First-principles data

r²SCAN+U gives cubic NaMn₇O₁₂ a Mn 3d partial density of states at the Fermi level per eV per Mn atom of 0.29 and an O 2p partial density of states at the Fermi level per eV per O atom of 0.11.

r2SCAN gives Hf2Al3Ge3 (P-4m2) an abs. cross section per particle volume (small sphere in water, 400–700 nm) of 9.2 μm²/μm³ and an abs. cross section per particle volume (small sphere in water, 700–1350 nm) of 4.2 μm²/μm³.